Simulation summary

cadmium silicon phosphide (I$\bar{4}$2d), O substitutional on P ($\mathrm{O_{P}}$) by r2SCAN with HSE06 band edges (remark: further charges may be stable) => E$_{ZPL}$ (hole capture, initial charge -1) 1.58 eV, relaxation energy for hole capture in charge state -1 0.35 eV, average phonon energy for hole capture in charge state -1 26 meV, lower-bound Huang-Rhys factor for capture of a hole by the defect with charge -1 13.6, crossing-point barrier for nonradiative multiphonon hole capture by the center in charge state -1 1.09 eV, vertical emission energy for radiative hole capture by the -1 state 1.23 eV
melilite-type Ba$_{2}$MgGe$_{2}$O$_{7}$, Ni substitutional on Mg ($\mathrm{Ni_{Mg}}$) by r2SCAN with HSE06 band edges => no-phonon line energy for electron trapping by the defect in charge state +1 3.25 eV, relaxation energy E$_{rel}$ (electron capture, initial charge +1) 1.14 eV, average phonon energy for electron capture in charge state +1 76 meV, Huang–Rhys factor (lower bound) for electron capture in the +1 charge state 15.0, luminescence peak if a centre of charge +1 captures an electron radiatively 2.11 eV
tetragonal zircon bismuth vanadate, vanadium interstitial by r2SCAN with HSE06 band edges (remark: further charges may be stable) => no-phonon line energy for electron trapping by the defect in charge state +4 1.99 eV, relaxation energy E$_{rel}$ (electron capture, initial charge +4) 0.71 eV, average phonon energy for electron capture in charge state +4 75 meV, Huang–Rhys factor (lower bound) for electron capture in the +4 charge state 9.5, luminescence peak if a centre of charge +4 captures an electron radiatively 1.28 eV
Li3BN2 (P21/c), B vacancy by r2SCAN with HSE06 band edges (remark: further charges may be stable) => E$_{ZPL}$ (hole capture, initial charge 0) 2.63 eV, relaxation energy for hole capture in charge state 0 1.03 eV, average phonon energy for hole capture in charge state 0 87 meV, lower-bound Huang-Rhys factor for capture of a hole by the defect with charge 0 11.8, vertical emission energy for radiative hole capture by the 0 state 1.60 eV
C$_{15}$H$_{12}$Br$_{2}$N$_{2}$O$_{3}$ (Cc), H vacancy defect ($\mathrm{Vac_{H}}$), 4a (0.25, 0.03, 0.76) by r2SCAN+rVV10 with HSE06 band edges (remark: further charges may be stable) => E$_{ZPL}$ (hole capture, initial charge -1) 1.62 eV, relaxation energy for hole capture in charge state -1 0.33 eV, average phonon energy for hole capture in charge state -1 110 meV, crossing-point barrier for nonradiative multiphonon hole capture by the center in charge state -1 1.27 eV, vertical emission energy for radiative hole capture by the -1 state 1.29 eV, FWHM at room temperature of the luminescence from hole capture by a centre of charge -1 0.45 eV
monoclinic rubidium tantalate, N substitutional on O ($\mathrm{N_{O}}$), on the 4i (0.12, 0, 0.45) site by r2SCAN with HSE06 band edges (remark: further charges may be stable) => no-phonon line energy for electron trapping by the defect in charge state 0 3.20 eV, relaxation energy E$_{rel}$ (electron capture, initial charge 0) 1.41 eV, average phonon energy for electron capture in charge state 0 57 meV, Huang–Rhys factor (lower bound) for electron capture in the 0 charge state 24.9, classical ΔE$_{b}$ for nonradiative electron capture at charge 0 0.57 eV, luminescence peak if a centre of charge 0 captures an electron radiatively 1.79 eV
strontium gallate (P2$_{1}$), Ga interstitial ($\mathrm{Ga_{i}}$) by r2SCAN with HSE06 band edges (remark: further charges may be stable) => E$_{ZPL}$ (hole capture, initial charge +1) 2.48 eV, relaxation energy for hole capture in charge state +1 1.16 eV, average phonon energy for hole capture in charge state +1 52 meV, lower-bound Huang-Rhys factor for capture of a hole by the defect with charge +1 22.3, crossing-point barrier for nonradiative multiphonon hole capture by the center in charge state +1 0.38 eV, vertical emission energy for radiative hole capture by the +1 state 1.32 eV
indium phosphide, Cr in an interstitial position ($\mathrm{Cr_{i}}$) by r2SCAN+rVV10 with HSE06 band edges (remark: further charges may be stable) => no-phonon line energy for electron trapping by the defect in charge state +2 1.18 eV, relaxation energy E$_{rel}$ (electron capture, initial charge +2) 0.16 eV, average phonon energy for electron capture in charge state +2 32 meV, Huang–Rhys factor (lower bound) for electron capture in the +2 charge state 5.0, classical ΔE$_{b}$ for nonradiative electron capture at charge +2 1.62 eV, luminescence peak if a centre of charge +2 captures an electron radiatively 1.02 eV
Ba1 Ca1 Mg1 P1 Sb1 (Cmc2$_{1}$), Mg vacancy defect ($\mathrm{Vac_{Mg}}$) by r2SCAN+rVV10 with HSE06 band edges (remark: further charges may be stable) => no-phonon line energy for electron trapping by the defect in charge state +2 0.75 eV, relaxation energy E$_{rel}$ (electron capture, initial charge +2) 0.32 eV, average phonon energy for electron capture in charge state +2 19 meV, Huang–Rhys factor (lower bound) for electron capture in the +2 charge state 16.6, classical ΔE$_{b}$ for nonradiative electron capture at charge +2 0.15 eV, luminescence peak if a centre of charge +2 captures an electron radiatively 0.44 eV
Ge1 Mg2 N4 Si1 (Pmn2$_{1}$), Mg vacancy defect ($\mathrm{Vac_{Mg}}$) by r2SCAN with HSE06 band edges => no-phonon line energy for electron trapping by the defect in charge state -1 1.89 eV, relaxation energy E$_{rel}$ (electron capture, initial charge -1) 0.60 eV, average phonon energy for electron capture in charge state -1 77 meV, Huang–Rhys factor (lower bound) for electron capture in the -1 charge state 7.8, classical ΔE$_{b}$ for nonradiative electron capture at charge -1 0.69 eV, luminescence peak if a centre of charge -1 captures an electron radiatively 1.29 eV
laurionite-type lead hydroxyiodide, Pb vacancy defect ($\mathrm{Vac_{Pb}}$) by r2SCAN with HSE06 band edges => no-phonon line energy for electron trapping by the defect in charge state -1 2.85 eV, relaxation energy E$_{rel}$ (electron capture, initial charge -1) 1.01 eV, average phonon energy for electron capture in charge state -1 24 meV, Huang–Rhys factor (lower bound) for electron capture in the -1 charge state 41.7, classical ΔE$_{b}$ for nonradiative electron capture at charge -1 0.83 eV, luminescence peak if a centre of charge -1 captures an electron radiatively 1.84 eV
ordered CdSe$_{0.5}$S$_{0.5}$ (P$\bar{4}$m2), S-on-Cd antisite defect ($\mathrm{S_{Cd}}$) by r2SCAN+rVV10 with HSE06 band edges => no-phonon line energy for electron trapping by the defect in charge state +1 1.30 eV, relaxation energy E$_{rel}$ (electron capture, initial charge +1) 0.57 eV, average phonon energy for electron capture in charge state +1 23 meV, Huang–Rhys factor (lower bound) for electron capture in the +1 charge state 25.3, classical ΔE$_{b}$ for nonradiative electron capture at charge +1 0.23 eV, luminescence peak if a centre of charge +1 captures an electron radiatively 0.73 eV
monoclinic Cu$_{2}$SiS$_{3}$, Cu interstitial ($\mathrm{Cu_{i}}$) by r2SCAN with HSE06 band edges => E$_{ZPL}$ (hole capture, initial charge -1) 1.64 eV, relaxation energy for hole capture in charge state -1 0.35 eV, average phonon energy for hole capture in charge state -1 31 meV, lower-bound Huang-Rhys factor for capture of a hole by the defect with charge -1 11.2, crossing-point barrier for nonradiative multiphonon hole capture by the center in charge state -1 1.19 eV, vertical emission energy for radiative hole capture by the -1 state 1.29 eV
stannite copper cadmium tin selenide, Sn-on-Cu antisite defect ($\mathrm{Sn_{Cu}}$) by r2SCAN with HSE06 band edges (remark: further charges may be stable) => E$_{ZPL}$ (hole capture, initial charge +1) 0.34 eV, relaxation energy for hole capture in charge state +1 0.14 eV, average phonon energy for hole capture in charge state +1 15 meV, lower-bound Huang-Rhys factor for capture of a hole by the defect with charge +1 9.5, crossing-point barrier for nonradiative multiphonon hole capture by the center in charge state +1 0.08 eV, vertical emission energy for radiative hole capture by the +1 state 0.21 eV
Al1 As1 S1 Zn1 (R3m), F substitutional on S ($\mathrm{F_{S}}$) by r2SCAN with HSE06 band edges => E$_{ZPL}$ (hole capture, initial charge -1) 1.23 eV, relaxation energy for hole capture in charge state -1 0.73 eV, average phonon energy for hole capture in charge state -1 21 meV, crossing-point barrier for nonradiative multiphonon hole capture by the center in charge state -1 0.09 eV, vertical emission energy for radiative hole capture by the -1 state 0.50 eV, FWHM at room temperature of the luminescence from hole capture by a centre of charge -1 0.47 eV
inverse spinel magnesium orthostannate (Imma), Mg vacancy defect ($\mathrm{Vac_{Mg}}$), 4c lattice site at (0.25, 0.25, 0.25) in reduced coordinates by r2SCAN with HSE06 band edges => no-phonon line energy for electron trapping by the defect in charge state -1 1.77 eV, relaxation energy E$_{rel}$ (electron capture, initial charge -1) 1.13 eV, average phonon energy for electron capture in charge state -1 58 meV, Huang–Rhys factor (lower bound) for electron capture in the -1 charge state 19.6, classical ΔE$_{b}$ for nonradiative electron capture at charge -1 0.09 eV
Ga2 Ge1 N4 Zn1 (I$\bar{4}$2m), N vacancy defect ($\mathrm{Vac_{N}}$) by r2SCAN with HSE06 band edges => E$_{ZPL}$ (hole capture, initial charge 0) 2.61 eV, relaxation energy for hole capture in charge state 0 0.60 eV, average phonon energy for hole capture in charge state 0 50 meV, lower-bound Huang-Rhys factor for capture of a hole by the defect with charge 0 12.0, crossing-point barrier for nonradiative multiphonon hole capture by the center in charge state 0 1.68 eV, vertical emission energy for radiative hole capture by the 0 state 2.01 eV
B3 F1 Mg5 O9 (Pnma), F interstitial ($\mathrm{F_{i}}$) by r2SCAN with HSE06 band edges => no-phonon line energy for electron trapping by the defect in charge state 0 5.26 eV, relaxation energy E$_{rel}$ (electron capture, initial charge 0) 2.02 eV, luminescence peak if a centre of charge 0 captures an electron radiatively 3.24 eV, FWHM at room temperature of the luminescence from electron capture by a centre of charge 0 1.05 eV
Be2 Se3 Zn1 (Cc), vanadium substitutional on Zn by r2SCAN with HSE06 band edges => no-phonon line energy for electron trapping by the defect in charge state +1 2.14 eV, relaxation energy E$_{rel}$ (electron capture, initial charge +1) 0.36 eV, average phonon energy for electron capture in charge state +1 38 meV, Huang–Rhys factor (lower bound) for electron capture in the +1 charge state 9.4, classical ΔE$_{b}$ for nonradiative electron capture at charge +1 2.20 eV, luminescence peak if a centre of charge +1 captures an electron radiatively 1.78 eV
K1 Na1 O5 Sm1 Ta1 (P4/nmm), K vacancy defect ($\mathrm{Vac_{K}}$) by r2SCAN with HSE06 band edges (remark: further charges may be stable) => no-phonon line energy for electron trapping by the defect in charge state 0 3.94 eV, relaxation energy E$_{rel}$ (electron capture, initial charge 0) 1.92 eV, average phonon energy for electron capture in charge state 0 47 meV, Huang–Rhys factor (lower bound) for electron capture in the 0 charge state 40.6, classical ΔE$_{b}$ for nonradiative electron capture at charge 0 0.53 eV, luminescence peak if a centre of charge 0 captures an electron radiatively 2.02 eV
Ba1 C4 Mg3 O12 (R32), O vacancy defect ($\mathrm{Vac_{O}}$), at (0.01, 0.22, 0.2), Wyckoff 18f by r2SCAN with HSE06 band edges (remark: further charges may be stable) => no-phonon line energy for electron trapping by the defect in charge state +2 3.93 eV, classical ΔE$_{b}$ for nonradiative electron capture at charge +2 0.08 eV
ferroelectric lithium niobate (R3c), C substitutional on O ($\mathrm{C_{O}}$) by r2SCAN with HSE06 band edges (remark: further charges may be stable) => E$_{ZPL}$ (hole capture, initial charge -2) 3.09 eV, average phonon energy for hole capture in charge state -2 71 meV, vertical emission energy for radiative hole capture by the -2 state 2.11 eV
orthorhombic yttrium orthoaluminate, O vacancy defect ($\mathrm{Vac_{O}}$), 4c lattice site at (0.48, 0.25, 0.58) in reduced coordinates by DD-RSH-CAM (remark: further charges may be stable) => no-phonon line energy for electron trapping by the defect in charge state +2 4.50 eV, relaxation energy E$_{rel}$ (electron capture, initial charge +2) 1.30 eV, average phonon energy for electron capture in charge state +2 66 meV, Huang–Rhys factor (lower bound) for electron capture in the +2 charge state 19.8, classical ΔE$_{b}$ for nonradiative electron capture at charge +2 1.97 eV, luminescence peak if a centre of charge +2 captures an electron radiatively 3.20 eV
ordered Cd$_{0.5}$Zn$_{0.5}$Se (P3m1), Zn vacancy defect ($\mathrm{Vac_{Zn}}$) by r2SCAN+rVV10 with HSE06 band edges => no-phonon line energy for electron trapping by the defect in charge state -1 1.07 eV, relaxation energy E$_{rel}$ (electron capture, initial charge -1) 0.39 eV, average phonon energy for electron capture in charge state -1 13 meV, Huang–Rhys factor (lower bound) for electron capture in the -1 charge state 29.9, classical ΔE$_{b}$ for nonradiative electron capture at charge -1 0.29 eV, luminescence peak if a centre of charge -1 captures an electron radiatively 0.67 eV